GGA-PBEsol gives NbZrSr₂O₆ in Pmm2 a unit cell volume (Z = 1) of 135.3 Å³.